DFT results

DFT-r2SCAN predicts that Ta3O7F (space group Cmmm) has an average net Bader charge per Ta atom of 3.11 e, an average net Bader charge per O atom of -1.22 e and an average net Bader charge per F atom of -0.76 e.
DFT-r2SCAN predicts that RhTlF4 (space group C2/c) has an average net Bader charge per Tl atom of 0.89 e, an average net Bader charge per Rh atom of 1.70 e and an average net Bader charge per F atom of -0.65 e.
DFT-r2SCAN predicts that Sc4C3 (space group I-43d) has an average net Bader charge per Sc atom of 1.66 e and an average net Bader charge per C atom of -2.21 e.
DFT-r2SCAN gives AgPm3O6 (space group P-1) an average net Bader charge per Ag atom of 1.12 e, an average net Bader charge per Pm atom of 2.19 e and an average net Bader charge per O atom of -1.28 e.
r2SCAN+U gives CaV2(HPO4)(PO4)2 (space group P21/c) an average net Bader charge per Ca atom of 1.68 e, an average net Bader charge per V atom of 2.07 e, an average net Bader charge per H atom of 0.66 e, an average net Bader charge per P atom of 3.89 e and an average net Bader charge per O atom of -1.51 e.
DFT-r2SCAN predicts that Cu6Rh (space group R-3m) has an average net Bader charge per Rh atom of -0.38 e and an average net Bader charge per Cu atom of 0.06 e.
DFT-r2SCAN gives Ag8Au2Ga (space group C2/m) an average net Bader charge per Ag atom of 0.04 e, an average net Bader charge per Au atom of -0.31 e and an average net Bader charge per Ga atom of 0.28 e.
r2SCAN+rVV10 predicts that C18H22N2O4 (space group P-1) has an average net Bader charge per C atom of 0.30 e, an average net Bader charge per H atom of 0.10 e, an average net Bader charge per O atom of -1.26 e and an average net Bader charge per N atom of -1.36 e.
r2SCAN+rVV10 predicts that Cd3Te2S (space group P3m1) has an average net Bader charge per Cd atom of 0.71 e, an average net Bader charge per Te atom of -0.60 e and an average net Bader charge per S atom of -0.93 e.
DFT-r2SCAN predicts that Sn4V (space group Im-3m) has an average net Bader charge per V atom of 0.80 e and an average net Bader charge per Sn atom of -0.20 e.
r2SCAN+U gives TiRhF6 (space group P-1) an average net Bader charge per Rh atom of 1.41 e, an average net Bader charge per Ti atom of 2.56 e and an average net Bader charge per F atom of -0.66 e.
r2SCAN+U gives NbTiO4 (space group I41md) an average net Bader charge per Ti atom of 2.12 e, an average net Bader charge per Nb atom of 2.89 e and an average net Bader charge per O atom of -1.25 e.
DFT-r2SCAN gives strontium lanthanum gallate (SrLaGaO4) (space group I4mm) an average net Bader charge per Sr atom of 1.58 e, an average net Bader charge per La atom of 2.12 e, an average net Bader charge per Ga atom of 1.98 e and an average net Bader charge per O atom of -1.42 e.
DFT-r2SCAN predicts that Ir4MnY2P3 (space group P-4m2) has an average net Bader charge per Y atom of 1.80 e, an average net Bader charge per Mn atom of 0.71 e, an average net Bader charge per Ir atom of -0.87 e and an average net Bader charge per P atom of -0.28 e.
DFT-r2SCAN gives silver tin diselenide (AgSnSe2) (space group R-3m) an average net Bader charge per Ag atom of 0.39 e, an average net Bader charge per Sn atom of 1.07 e and an average net Bader charge per Se atom of -0.73 e.
r2SCAN+rVV10 predicts that Pa2PI2 (space group P-3m1) has an average net Bader charge per Pa atom of 1.60 e, an average net Bader charge per P atom of -1.99 e and an average net Bader charge per I atom of -0.61 e.